Calculated properties

[SCAN] HfNiSi (space group F4̄3m, No. 216): lowest optical phonon at the zone centre (negative if imaginary) = 247.7 cm⁻¹